Computed values

Within r²SCAN, Ga2InNAs2 (Cm, No. 8) is found to have a volume of the conventional unit cell (12 atoms) of 238.9 Å³ and a volume per atom of 19.91 Å³. AuOs2Y3 (P4/mmm, No. 123) was studied in PET-OMat-S (machine-learned potential), where its volume of the conventional unit cell (6 atoms) equals 126.0 Å³ and its volume per atom equals 21.01 Å³. lithium hydrosulfide (C2, No. 5) was studied in r²SCAN, where its volume of the conventional unit cell (24 atoms) equals 382.1 Å³ and its volume per atom equals 15.92 Å³. Within r²SCAN, Li2NaP (R3m, No. 160) is found to have a volume of the conventional unit cell (hexagonal axes) of 231.2 Å³ and a number of atoms in the cell of 12. Within SCAN, Sr4MgZnN4 (Cmmm) is found to have a volume of the conventional unit cell of 390.1 Å³ and a number of formula units Z of 2. sodium trititanate (P21/m, No. 11) was studied in HSE06+D3, where its volume of the conventional unit cell (24 atoms) equals 279.4 Å³. Pu4SeS3 (Pm-3m, No. 221) was studied in PBEsol, where its volume of the conventional unit cell equals 173.6 Å³ and its number of formula units Z equals 1. Within PBEsol, Zn2PbCs2S4 (C2/m, No. 12) is found to have a volume of the conventional unit cell of 481.3 Å³, a number of atoms in the cell of 18 and a volume per atom of 26.74 Å³. Within MACE-MPA-0 (machine-learned potential), NiPd2Mn2Co3 (P-4m2, No. 115) is found to have a volume of the conventional unit cell (8 atoms) of 102.5 Å³. GaRbBr4 (Pnma, No. 62) was studied in r2SCAN+rVV10, where its volume of the conventional unit cell (Z = 4) equals 837.1 Å³. Within r²SCAN, B20 chromium monosilicide is found to have a volume of the conventional unit cell (8 atoms) of 94.67 Å³. Within PET-MAD-S 1.6 (machine-learned potential), HfVCN (R3m, No. 160) is found to have a volume of the conventional unit cell (hexagonal axes, 12 atoms) of 124.9 Å³.